At the derived from HSE06, and from the study of doping limits (r2SCAN+rVV10, against HSE06's band edges) level, SnLi2S3 in C2/c shows a doping-limit window width of 1.52 eV.